DFT results

crystal & symmetry & theory & result \\
\hline
Ga$_{4}$SbAs$_{3}$ & P-43m, No. 215 & PBEsol & cell volume (8 atoms) 195.1 Å³ \\
RbZnO & Immm, No. 71 & r²SCAN+rVV10 & unit cell volume 292.2 Å³; number of formula units Z 4; volume per atom 24.35 Å³ \\
zincochromite (ZnCr$_{2}$O$_{4}$) & - & optB88-vdW & unit-cell volume (56 atoms) 583.0 Å³ \\
Sc2AlP3 & P-6m2 & MACE-MPA-0 (machine-learned potential) & unit cell volume (Z = 1) 108.9 Å³; volume per atom 18.16 Å³ \\
Hf2Cu2GeSiAs2 & P-4m2 & HISS & unit cell volume (8 atoms) 128.4 Å³ \\
CrAl & P4/nmm & PBEsol & unit-cell volume (Z = 2) 51.13 Å³ \\
4H-Ag & - & EAM (force field) & cell volume 68.21 Å³; number of atoms in the cell 4 \\
SrBe2P2 & I4/mmm & PET-OMat-S (machine-learned potential) & volume of the conventional unit cell (10 atoms) 168.4 Å³ \\
NaMg$_{2}$AlSe$_{4}$ & I-42m, No. 121 & SG4 & cell volume V (Z = 2) 414.6 Å³ \\
MgCu$_{4}$Zn$_{2}$Ga & P4/mmm, No. 123 & HSE06 & unit-cell volume 109.4 Å³; number of formula units Z 1; volume per atom 13.67 Å³ \\
Au2Ag3 & C2/m & SOGGA & volume of the conventional unit cell 165.0 Å³; number of atoms in the cell 10 \\
BaIn$_{2}$ & Fd-3m, No. 227 & MS-PBEl & unit-cell volume (24 atoms) 751.0 Å³ \\
rocksalt AgF & - & MS2 & cell volume V 118.9 Å³; number of atoms in the cell 8 \\
Cs$_{2}$AlF$_{5}$ & Pmn2$_{1}$, No. 31 & r²SCAN & cell volume 922.1 Å³; number of formula units Z 6; volume per atom 19.21 Å³ \\
In7GaTe3Se5 & P3m1 & rev-vdW-DF2 & unit-cell volume (16 atoms) 507.1 Å³ \\
KI & Fm-3m & PBE & cell volume V (8 atoms) 371.2 Å³ \\